orthorhombic GeSi2C3 (space group Cmc2_1) by r²SCAN → magnetic moment 0.00 μB/formula unit
CeTcMnSi2 (space group I-4m2) by r²SCAN → magnetic moment 3.63 μB/formula unit
Zr2Ni3Si (space group P63/mmc) by PBE → magnetic moment 0.00 μB/formula unit
monoclinic EuB8O11(OH)4 (space group P2_1) by r²SCAN → magnetic moment 7.0 μB/formula unit
ZnPt(CN)4 (space group P-42m) by r²SCAN → magnetic moment 0.00 μB/formula unit
monoclinic Cs3Sr2NpSe6 (space group C2/m) by r²SCAN+rVV10 → magnetic moment 0.00 μB/formula unit
Sc4Ge4NO2F27 (space group Pm) by r²SCAN+rVV10 → magnetic moment 0.00 μB/formula unit
La2FeScO6 (space group P4/mmm) by HSEsol (remark: another spin order may be lower) → magnetic moment 3.0 μB/formula unit
TiRhCoIn (space group I-4m2) by PBEsol → magnetic moment 0.00 μB/formula unit
tetragonal Ca5Ge (space group I4/mcm) by PBE → magnetic moment 0.00 μB/formula unit
Ni8Ga (space group I4/mmm) by HSEsol → magnetic moment 5.51 μB/formula unit
monoclinic MnTiO4 (space group P2_1/c) by r²SCAN+U → magnetic moment 0.00 μB/formula unit
tetragonal CeUN2H (space group P4/nmm) by r²SCAN → magnetic moment 2.77 μB/formula unit
rhombohedral LaBiMgO3(TeO3) (space group R3) by r²SCAN → magnetic moment 0.00 μB/formula unit
ZrOSe (space group P4/nmm) by r²SCAN+rVV10 → magnetic moment 0.00 μB/formula unit
tetragonal NdNi2P2 (space group I4/mmm) by PBEsol+U+SOC (remark: other calculations of this phase find no net moment) → magnetic moment 2.95 μB/formula unit
orthorhombic Rb2OsTaO6 (space group Imma) by r²SCAN → magnetic moment 0.00 μB/formula unit
orthorhombic Y3Sc3IrGe2 (space group Amm2) by r²SCAN → magnetic moment 0.00 μB/formula unit
monoclinic ZnSnSbAs (space group Cc) by r²SCAN → magnetic moment 0.00 μB/formula unit
YTc2 (space group Pnma) by r²SCAN → magnetic moment 0.00 μB/formula unit
Au2RuO3 (space group Pm) by r²SCAN → magnetic moment 0.03 μB/formula unit
tetragonal Ti2CuSn (space group P4/mmm) by r²SCAN → magnetic moment 0.00 μB/formula unit
monoclinic K4Zn2OS3 (space group Cm) by HSE06 → magnetic moment 0.00 μB/formula unit
rhombohedral PaIO6 (space group R-3) by PBEsol → magnetic moment 0.00 μB/formula unit